Computed values

formula  symmetry  functional  remark  result
β-silver orthovanadate  -  r2SCAN  has imaginary modes  softest phonon mode frequency (negative if unstable) -37 cm^-1; max. phonon frequency 830 cm^-1; highest longitudinal-optic mode frequency at the Brillouin zone centre 825 cm^-1
ScTaS4  P2/m  r2SCAN+rVV10  has imaginary modes  softest phonon mode frequency (negative if unstable) -115 cm^-1; max. phonon frequency 388 cm^-1; highest longitudinal-optic mode frequency at the Brillouin zone centre 376 cm^-1
Nb2Cr4Si5  Ibam  r2SCAN  has imaginary modes  softest phonon mode frequency (negative if unstable) -104 cm^-1; max. phonon frequency 517 cm^-1
Ga2NpF6  P-3m1, #164  r2SCAN+rVV10  has imaginary modes  softest phonon mode frequency (negative if unstable) -37 cm^-1; max. phonon frequency 543 cm^-1; highest longitudinal-optic mode frequency at the Brillouin zone centre 542 cm^-1
MnTiTaO6  P42nm, #102  r2SCAN+U  has imaginary modes  softest phonon mode frequency (negative if unstable) -103 cm^-1; max. phonon frequency 816 cm^-1
NaV2O5  Pmn21, #31  r2SCAN+U  has imaginary modes  softest phonon mode frequency (negative if unstable) -50 cm^-1; max. phonon frequency 1058 cm^-1; highest longitudinal-optic mode frequency at the Brillouin zone centre 1056 cm^-1
maricite-type AgMgVO4  -  r2SCAN  has imaginary modes  softest phonon mode frequency (negative if unstable) -17 cm^-1; max. phonon frequency 925 cm^-1; highest longitudinal-optic mode frequency at the Brillouin zone centre 925 cm^-1
Cs2Pt  P63/mmc  r2SCAN  has imaginary modes  softest phonon mode frequency (negative if unstable) -26 cm^-1; max. phonon frequency 92 cm^-1; highest longitudinal-optic mode frequency at the Brillouin zone centre 86 cm^-1